crystal  space group  system  method  remark  result
ScKHBP2O9  P-1, No. 2  -  DFT (r2SCAN)  -  phonon entropy at 50 K 15 J/(mol K); phonon entropy at 100 K 57 J/(mol K); phonon entropy at 200 K 147 J/(mol K); phonon entropy at 298 K 225 J/(mol K); phonon entropy at 600 K 414 J/(mol K); phonon entropy at 1000 K 582 J/(mol K)
Y2CoIr3Ge4  P-4m2  -  DFT (r2SCAN)  -  convex hull distance ΔE_hull 53 meV/atom; cohesive energy E_c 5.71 eV atom⁻¹; total DOS at the Fermi energy 0.54 per eV per atom; Sommerfeld constant without mass enhancement 12.8 mJ/(mol K²); density 10.54 g cm⁻³; energy of formation including the spin-orbit interaction -0.722 eV atom⁻¹
Ti8GeSb2  C2/m  -  DFT (r2SCAN)  -  convex hull distance ΔE_hull 85 meV/atom; cohesive energy E_c 4.64 eV atom⁻¹; total DOS at the Fermi energy 0.63 per eV per atom; Sommerfeld constant without mass enhancement 16.4 mJ/(mol K²); density 6.05 g cm⁻³; energy of formation including the spin-orbit interaction -0.419 eV atom⁻¹
Y2AgIn3  P3m1  -  DFT (r2SCAN)  -  convex hull distance ΔE_hull 0.0 meV/atom; cohesive energy E_c 3.62 eV atom⁻¹; total DOS at the Fermi energy 0.17 per eV per atom; Sommerfeld constant without mass enhancement 2.46 mJ/(mol K²); density 7.03 g cm⁻³
amorphous Ti60Zr25Al15 oxide  -  -  r²SCAN+rVV10  a learned potential made the glass  vibrational entropy at 300 K 2.02 k_B per atom; zero-point vibrational energy (ZPVE) 75.5 meV/atom
MoTa2  P4/nmm, No. 129  (001) surface, 9.8 Å film  PBEsol+DMFT  -  γ_el 8.661 mJ/(mol K²)
AlMo2TiC2 MAX phase  -  -  DFT (r2SCAN)  -  C_v(50 K) 10.8 J/(mol K); C_v(100 K) 45.0 J/(mol K); C_v(200 K) 89.4 J/(mol K); C_v(298 K) 113.4 J/(mol K); C_v(600 K) 138.0 J/(mol K); C_v(1000 K) 145.2 J/(mol K)
NaCs2C6N9  P6_3/m, No. 176  -  DFT (r2SCAN)  -  C_v(50 K) 121 J/(mol K); C_v(100 K) 194 J/(mol K); C_v(200 K) 263 J/(mol K); C_v(298 K) 302 J/(mol K); C_v(600 K) 367 J/(mol K); C_v(1000 K) 405 J/(mol K)
HfNb4Sb4  I4/m  -  DFT (r2SCAN)  -  convex hull distance ΔE_hull 52 meV/atom; cohesive energy E_c 5.07 eV atom⁻¹; total DOS at the Fermi energy 0.43 per eV per atom; Sommerfeld constant without mass enhancement 9.18 mJ/(mol K²); density 8.76 g cm⁻³; energy of formation including the spin-orbit interaction -0.373 eV atom⁻¹
VYO4  I4_1/amd, No. 141  element: O  r²SCAN, harmonic  -  ratio of upper to lower edge energy of the lowest-energy phonon gap with the r2SCAN meta-GGA (taken as 1 if gapless) 1.52; zero-point vibrational energy (ZPVE) from the r2SCAN meta-GGA 72.6 meV/atom; S_vib(298 K, r2SCAN) 115.2 J/(mol K); mean vibration frequency of oxygen atoms with the r²SCAN meta-GGA 432 cm-1; oxygen mean force constant ⟨F⟩ calculated with r2SCAN 246 N/m; single-axis r.m.s. atomic displacement √⟨u²⟩ of O at T = 0 K (r2SCAN meta-GGA) 0.0606 angstrom
RhLaAsF  P4/nmm, No. 129  -  PBEsol+DMFT  -  γ_el 5.268 mJ/(mol K²)
IrRuZrMg  F-43m, No. 216  -  DFT (r2SCAN)  -  convex hull distance ΔE_hull 23 meV/atom; cohesive energy E_c 5.82 eV atom⁻¹; total DOS at the Fermi energy 0.60 per eV per atom; Sommerfeld constant without mass enhancement 5.60 mJ/(mol K²); density 10.53 g cm⁻³; energy of formation including the spin-orbit interaction -0.603 eV atom⁻¹
Mn2SnP3O12  R-3c, No. 167  -  r²SCAN+U  -  convex hull distance ΔE_hull 112 meV/atom; total DOS at the Fermi energy 0.16 per eV per atom; Sommerfeld constant without mass enhancement 6.7 mJ/(mol K²); density 3.81 g cm⁻³; energy of formation including the spin-orbit interaction -2.232 eV atom⁻¹
PtScAs  P-62m, No. 189  -  DFT (r2SCAN)  -  convex hull distance ΔE_hull 89 meV/atom; cohesive energy E_c 5.37 eV atom⁻¹; total DOS at the Fermi energy 0.10 per eV per atom; Sommerfeld constant without mass enhancement 0.69 mJ/(mol K²); density 10.11 g cm⁻³; energy of formation including the spin-orbit interaction -1.157 eV atom⁻¹
InNiPdY  F-43m, No. 216  -  PBEsol+DMFT  -  γ_el 6.948 mJ/(mol K²)
ordered Ga0.5Al0.5P0.5Sb0.5  P-4m2, No. 115  -  PET-OMAD-S (machine-learned potential)  -  softest optical mode frequency at q = 0 (negative if unstable) 55.54 cm-1; directionally averaged linear coefficient of thermal expansion (CTE) at 300 K 6.910 ppm/K; Grüneisen parameter at 300 K 0.847; heat capacity at 300 K under constant pressure 45.18 J/(mol K); entropy at 298.15 K 60.66 J/(mol K)
In8Mg3  C2/m, No. 12  -  DFT (r2SCAN)  -  convex hull distance ΔE_hull 25 meV/atom; cohesive energy E_c 2.28 eV atom⁻¹; total DOS at the Fermi energy 0.38 per eV per atom; Sommerfeld constant without mass enhancement 10.0 mJ/(mol K²); density 6.17 g cm⁻³
Hg3Er  P6_3/mmc, No. 194  -  DFT (r2SCAN)  4f levels left out  convex hull distance ΔE_hull 0.0 meV/atom; total DOS at the Fermi energy 0.44 per eV per atom; Sommerfeld constant without mass enhancement 4.12 mJ/(mol K²); density 13.98 g cm⁻³; energy of formation including the spin-orbit interaction -0.423 eV atom⁻¹
Nb3S2  I4/mmm, No. 139  -  r²SCAN+rVV10, quasi-harmonic to first order, at constant pressure, with the electrons' part, if any  -  r2SCAN isobaric heat capacity at 300 K 115.5 J/(mol K)
AlVB  Cmcm, No. 63  -  DFT (r2SCAN)  -  convex hull distance ΔE_hull 45 meV/atom; cohesive energy E_c 5.40 eV atom⁻¹; total DOS at the Fermi energy 0.52 per eV per atom; Sommerfeld constant without mass enhancement 3.66 mJ/(mol K²); density 4.53 g cm⁻³
Co3Cr  -  (0001)-oriented film, about 8 Å thick, with Fe for the outermost Co  PBEsol+DMFT  -  γ_el 42.84 mJ/(mol K²)
Cu2K2Cl5  Ima2, No. 46  -  r²SCAN+rVV10  -  convex hull distance ΔE_hull 0.0 meV/atom; cohesive energy E_c 3.30 eV atom⁻¹; total DOS at the Fermi energy 0.37 per eV per atom; Sommerfeld constant without mass enhancement 7.83 mJ/(mol K²); density 2.90 g cm⁻³
W3VS7Te  P3m1, No. 156  -  PBEsol+DMFT  -  γ_el 12.66 mJ/(mol K²)
PdHf3C  Cmcm, No. 63  -  DFT (r2SCAN)  -  convex hull distance ΔE_hull 0.0 meV/atom; cohesive energy E_c 6.92 eV atom⁻¹; total DOS at the Fermi energy 0.55 per eV per atom; Sommerfeld constant without mass enhancement 6.45 mJ/(mol K²); density 12.78 g cm⁻³; energy of formation including the spin-orbit interaction -0.764 eV atom⁻¹
FeY6Ge2  P-62m, No. 189  -  DFT (r2SCAN)  -  convex hull distance ΔE_hull 65 meV/atom; cohesive energy E_c 4.61 eV atom⁻¹; total DOS at the Fermi energy 0.48 per eV per atom; Sommerfeld constant without mass enhancement 10.17 mJ/(mol K²); density 5.28 g cm⁻³
Ni8Co  I4/mmm, No. 139  -  DFT (r2SCAN)  -  convex hull distance ΔE_hull 0.0 meV/atom; cohesive energy E_c 4.67 eV atom⁻¹; total DOS at the Fermi energy 0.82 per eV per atom; Sommerfeld constant without mass enhancement 17.46 mJ/(mol K²); density 9.27 g cm⁻³
Ag3Sr6N  P2_1/c, No. 14  -  DFT (r2SCAN)  -  convex hull distance ΔE_hull 67 meV/atom; cohesive energy E_c 2.73 eV atom⁻¹; total DOS at the Fermi energy 0.47 per eV per atom; Sommerfeld constant without mass enhancement 11.0 mJ/(mol K²); density 4.35 g cm⁻³
InNiPtHf  F-43m, No. 216  -  PBEsol+DMFT  -  γ_el 7.452 mJ/(mol K²)
CuZrGeSi  P4/nmm, No. 129  -  a learned potential, harmonic, at constant volume, without any electrons' part, on a structure that the potential relaxed and DFT didn't  -  constant-volume heat capacity C_V at 298 K (MLIP, harmonic approximation) 91.2 J/(mol K)
NiCrGe  P-62m, No. 189  -  DFT (r2SCAN)  -  convex hull distance ΔE_hull 0.0 meV/atom; cohesive energy E_c 4.23 eV atom⁻¹; total DOS at the Fermi energy 0.36 per eV per atom; Sommerfeld constant without mass enhancement 2.52 mJ/(mol K²); density 7.60 g cm⁻³
stoichiometric Pd2Zn  -  -  DFT (r2SCAN)  -  relative volume of formation -2.96 %; formation enthalpy -141.6 kJ/mol; signed distance to the convex hull of competing phases (negative if stable) -25.2 kJ/mol; modulus of elasticity 145 GPa; volume modulus of elasticity 165 GPa; rigidity modulus 54 GPa
NiTiSi4  R-3m, No. 166  -  PBEsol+DMFT  -  γ_el 5.616 mJ/(mol K²)